First-principles data

According to HSE06, orthorhombic perovskite RhSrO$_{3}$ has a calculated smallest valence-to-conduction band separation at the same k-point of 0.49 eV. At the CAM-B3LYP level, Zn$_{2}$BeMnO$_{4}$ (I$\bar{4}$2m, tetragonal) (-0.8% uniaxial deformation along [110]) shows a calculated energy gap of 5.49 eV. According to r²SCAN, In$_{6}$Ba$_{4}$O$_{13}$ (Iba2, orthorhombic) has a vib. free energy (50 K) of 49 meV atom⁻¹, a vib. free energy (100 K) of 46 meV atom⁻¹, a vib. free energy (200 K) of 32 meV atom⁻¹, a vib. free energy (298 K) of 8 meV atom⁻¹, a vib. free energy (600 K) of -103 meV atom⁻¹ and a vib. free energy (1000 K) of -307 meV atom⁻¹. At the r²SCAN level, RhFr$_{4}$O$_{5}$ (I4, tetragonal) shows a main component V$_{zz}$ of the EFG tensor at Fr of -28.6 ×10²¹ V/m², a quadrupole asymmetry parameter for francium of 0.92, a main component V$_{zz}$ of the EFG tensor at Rh of 21.5 ×10²¹ V/m² and a quadrupole asymmetry parameter for rhodium of 0.00. At the r²SCAN level, ZrKCs$_{2}$OH$_{5}$ (I4mm, tetragonal) (-0.5% uniaxial deformation along [100]) shows a wavenumber of the lowest-lying optical phonon at the Brillouin zone centre (negative if imaginary) of 57.36 cm-1, a one-third of the trace of the high-frequency dielectric tensor of 2.999 and a mean long-wavelength refractive index of 1.732. At the r²SCAN level, ordered SrMg$_{0.5}$Zn$_{1.5}$ (Imm2, orthorhombic) shows an electron occupation of the 3d subshell per zinc atom of 10 and a DOS-weighted average of E − E$_{F}$ over occupied Zn 3d states of -7.35 eV. At the r²SCAN level, YZrGe (I4/mmm) shows an elastic tensor component C$_{11}$ of 105 GPa, an elastic tensor component C$_{12}$ of 58.5 GPa, an elastic tensor component C$_{13}$ of 59.5 GPa, an elastic tensor component C$_{33}$ of 169 GPa, an elastic tensor component C$_{44}$ of 56.5 GPa and an elastic tensor component C$_{66}$ of 49.8 GPa. At the PET-MAD-S 1.6 (machine-learned potential) level, PbPtF$_{6}$ (R$\bar{3}$, rhombohedral) shows an elastic tensor component C$_{44}$ of 14.89 GPa, a VRH Poisson's ratio of 0.349, a longitudinal sound speed in the polycrystalline material of 2.168 km/s, a transverse sound velocity v$_{t}$ of the polycrystalline aggregate of 1.043 km/s and a Debye temperature from elastic constants of 139.3 K.